Computed values

Within r2SCAN, the 119Sn Mössbauer spectrum of orthorhombic Mg$_6$InSn$_2$ intermetallic [No. 71] is found to have a Sn isomer shift relative to CaSnO$_3$ or SnO$_2$ of 2.36 mm/s, an electric quadrupole splitting at the tin nucleus of 0.84 mm/s, a principal component of the electric field gradient at the tin site of -8.96 ×10²¹ V/m² and an asymmetry parameter of the electric field gradient at Sn of 0.92.
The 119Sn Mössbauer spectrum of BaGaSn [P63/mmc] was studied in r2SCAN, where its Sn isomer shift relative to CaSnO$_3$ or SnO$_2$ equals 1.95 mm/s, its electric quadrupole splitting at the tin nucleus equals 0.57 mm/s, its principal component of the electric field gradient at the tin site equals -6.87 ×10²¹ V/m² and its asymmetry parameter of the electric field gradient at Sn equals 0.00.
Within r2SCAN, the 119Sn Mössbauer spectrum of HoNiSn [Pnma] is found to have a Sn isomer shift relative to CaSnO$_3$ or SnO$_2$ of 1.64 mm/s, an electric quadrupole splitting at the tin nucleus of -0.85 mm/s, a principal component of the electric field gradient at the tin site of 10.3 ×10²¹ V/m² and an asymmetry parameter of the electric field gradient at Sn of 0.08.
Within r2SCAN, the 119Sn Mössbauer spectrum of In2GaSn [P4/mmm] is found to have a Sn isomer shift relative to CaSnO$_3$ or SnO$_2$ of 2.80 mm/s, an electric quadrupole splitting at the tin nucleus of -0.39 mm/s, a principal component of the electric field gradient at the tin site of 4.66 ×10²¹ V/m² and an asymmetry parameter of the electric field gradient at Sn of 0.00.
The 119Sn Mössbauer spectrum of rhombohedral CaSn$_2$Sb$_2$ (calcium tin antimonide) [No. 166] was studied in r²SCAN+rVV10, where its Sn isomer shift relative to CaSnO$_3$ or SnO$_2$ equals 2.78 mm/s, its electric quadrupole splitting at the tin nucleus equals 0.31 mm/s, its principal component of the electric field gradient at the tin site equals -3.72 ×10²¹ V/m² and its asymmetry parameter of the electric field gradient at Sn equals 0.00.
The 119Sn Mössbauer spectrum of orthorhombic Ca$_2$SnS$_4$ (calcium tin sulfide) [No. 40] was studied in r²SCAN+rVV10, where its Sn isomer shift relative to CaSnO$_3$ or SnO$_2$ equals 1.31 mm/s, its electric quadrupole splitting at the tin nucleus equals -0.46 mm/s, its principal component of the electric field gradient at the tin site equals 5.03 ×10²¹ V/m² and its asymmetry parameter of the electric field gradient at Sn equals 0.79.
The 119Sn Mössbauer spectrum of PtSn4 [P4/nbm] was studied in r2SCAN, where its Sn isomer shift relative to CaSnO$_3$ or SnO$_2$ equals 2.49 mm/s, its electric quadrupole splitting at the tin nucleus equals 0.39 mm/s, its principal component of the electric field gradient at the tin site equals -4.61 ×10²¹ V/m² and its asymmetry parameter of the electric field gradient at Sn equals 0.30.
The 119Sn Mössbauer spectrum of rhombohedral Li$_2$MnSnBr$_6$ (lithium manganese tin bromide) [No. 146] was studied in r²SCAN+rVV10, where its Sn isomer shift relative to CaSnO$_3$ or SnO$_2$ equals 4.24 mm/s, its electric quadrupole splitting at the tin nucleus equals -0.10 mm/s, its principal component of the electric field gradient at the tin site equals 1.16 ×10²¹ V/m² and its asymmetry parameter of the electric field gradient at Sn equals 0.05.
The 119Sn Mössbauer spectrum of orthorhombic Y$_5$Sn$_2$Si$_2$ (yttrium tin silicide) [No. 64] was studied in r2SCAN, where its Sn isomer shift relative to CaSnO$_3$ or SnO$_2$ equals 1.92 mm/s, its electric quadrupole splitting at the tin nucleus equals -1.13 mm/s, its principal component of the electric field gradient at the tin site equals 13.4 ×10²¹ V/m² and its asymmetry parameter of the electric field gradient at Sn equals 0.30.
The 119Sn Mössbauer spectrum of trigonal La$_2$Pd$_4$AlSn intermetallic [No. 164] was studied in r2SCAN, where its Sn isomer shift relative to CaSnO$_3$ or SnO$_2$ equals 1.63 mm/s, its electric quadrupole splitting at the tin nucleus equals -0.60 mm/s, its principal component of the electric field gradient at the tin site equals 7.28 ×10²¹ V/m² and its asymmetry parameter of the electric field gradient at Sn equals 0.00.
The 119Sn Mössbauer spectrum of trigonal MgCdSnCl$_6$ (magnesium cadmium tin chloride) [No. 163] was studied in r²SCAN+rVV10, where its Sn isomer shift relative to CaSnO$_3$ or SnO$_2$ equals 4.40 mm/s, its electric quadrupole splitting at the tin nucleus equals 0.02 mm/s, its principal component of the electric field gradient at the tin site equals -0.26 ×10²¹ V/m² and its asymmetry parameter of the electric field gradient at Sn equals 0.00.
Within r2SCAN, the 119Sn Mössbauer spectrum of Ga5Sn4 [I4/mmm] is found to have a Sn isomer shift relative to CaSnO$_3$ or SnO$_2$ of 2.79 mm/s, an electric quadrupole splitting at the tin nucleus of 0.25 mm/s, a principal component of the electric field gradient at the tin site of -2.88 ×10²¹ V/m² and an asymmetry parameter of the electric field gradient at Sn of 0.47.
The 119Sn Mössbauer spectrum of TaFeCoSn [F-43m] was studied in r2SCAN, where its Sn isomer shift relative to CaSnO$_3$ or SnO$_2$ equals 1.08 mm/s and its electric quadrupole splitting at the tin nucleus equals 0.00 mm/s.
Within r2SCAN, the 119Sn Mössbauer spectrum of Cu2NiSn [P4/mmm] is found to have a Sn isomer shift relative to CaSnO$_3$ or SnO$_2$ of 1.43 mm/s, an electric quadrupole splitting at the tin nucleus of -0.36 mm/s, a principal component of the electric field gradient at the tin site of 4.32 ×10²¹ V/m² and an asymmetry parameter of the electric field gradient at Sn of 0.00.
Within r²SCAN+rVV10, the 119Sn Mössbauer spectrum of orthorhombic SnBi intermetallic [No. 44] is found to have a Sn isomer shift relative to CaSnO$_3$ or SnO$_2$ of 2.76 mm/s, an electric quadrupole splitting at the tin nucleus of -0.04 mm/s, a principal component of the electric field gradient at the tin site of 0.48 ×10²¹ V/m² and an asymmetry parameter of the electric field gradient at Sn of 0.59.
Within r2SCAN, the 119Sn Mössbauer spectrum of hexagonal Y$_3$NiSn$_3$Ge$_2$ (yttrium nickel tin germanide) [No. 189] is found to have a Sn isomer shift relative to CaSnO$_3$ or SnO$_2$ of 2.04 mm/s, an electric quadrupole splitting at the tin nucleus of 1.12 mm/s, a principal component of the electric field gradient at the tin site of -13.1 ×10²¹ V/m² and an asymmetry parameter of the electric field gradient at Sn of 0.44.
The 119Sn Mössbauer spectrum of Ti8PtSn2 [C2/m] was studied in r2SCAN, where its Sn isomer shift relative to CaSnO$_3$ or SnO$_2$ equals 1.58 mm/s, its electric quadrupole splitting at the tin nucleus equals -0.40 mm/s, its principal component of the electric field gradient at the tin site equals 4.79 ×10²¹ V/m² and its asymmetry parameter of the electric field gradient at Sn equals 0.33.
The 119Sn Mössbauer spectrum of hexagonal La$_5$Sn$_3$N (lanthanum tin nitride) [No. 193] was studied in r2SCAN, where its Sn isomer shift relative to CaSnO$_3$ or SnO$_2$ equals 1.93 mm/s, its electric quadrupole splitting at the tin nucleus equals -0.87 mm/s, its principal component of the electric field gradient at the tin site equals 10.2 ×10²¹ V/m² and its asymmetry parameter of the electric field gradient at Sn equals 0.33.
The 119Sn Mössbauer spectrum of cubic SnAs$_2$ (tin arsenide) [No. 205] was studied in r²SCAN+rVV10, where its Sn isomer shift relative to CaSnO$_3$ or SnO$_2$ equals 1.89 mm/s, its electric quadrupole splitting at the tin nucleus equals -0.01 mm/s, its principal component of the electric field gradient at the tin site equals 0.085 ×10²¹ V/m² and its asymmetry parameter of the electric field gradient at Sn equals 0.00.
The 119Sn Mössbauer spectrum of rhombohedral Sn$_3$(AsO$_4$)F$_3$ [No. 146] was studied in r2SCAN, where its Sn isomer shift relative to CaSnO$_3$ or SnO$_2$ equals 3.34 mm/s, its electric quadrupole splitting at the tin nucleus equals 2.13 mm/s, its principal component of the electric field gradient at the tin site equals -25.1 ×10²¹ V/m² and its asymmetry parameter of the electric field gradient at Sn equals 0.36.
Within r2SCAN, the 119Sn Mössbauer spectrum of monoclinic RbKZnSn intermetallic [No. 11] is found to have a Sn isomer shift relative to CaSnO$_3$ or SnO$_2$ of 1.98 mm/s, an electric quadrupole splitting at the tin nucleus of 0.19 mm/s, a principal component of the electric field gradient at the tin site of -1.98 ×10²¹ V/m² and an asymmetry parameter of the electric field gradient at Sn of 0.95.
The 119Sn Mössbauer spectrum of LiNbO3-type ZnSnO3 [R3c] was studied in r2SCAN, where its Sn isomer shift relative to CaSnO$_3$ or SnO$_2$ equals 0.13 mm/s, its electric quadrupole splitting at the tin nucleus equals -0.09 mm/s, its principal component of the electric field gradient at the tin site equals 1.14 ×10²¹ V/m² and its asymmetry parameter of the electric field gradient at Sn equals 0.00.
Within r2SCAN, the 119Sn Mössbauer spectrum of tetragonal Mg$_3$Pd$_2$Sn intermetallic [No. 123] is found to have a Sn isomer shift relative to CaSnO$_3$ or SnO$_2$ of 2.39 mm/s, an electric quadrupole splitting at the tin nucleus of 0.50 mm/s, a principal component of the electric field gradient at the tin site of -6.02 ×10²¹ V/m² and an asymmetry parameter of the electric field gradient at Sn of 0.00.
Within r2SCAN, the 119Sn Mössbauer spectrum of hexagonal Y$_3$Pd$_2$PtSn$_3$ intermetallic [No. 189] is found to have a Sn isomer shift relative to CaSnO$_3$ or SnO$_2$ of 1.65 mm/s, an electric quadrupole splitting at the tin nucleus of 0.79 mm/s, a principal component of the electric field gradient at the tin site of -8.32 ×10²¹ V/m² and an asymmetry parameter of the electric field gradient at Sn of 0.97.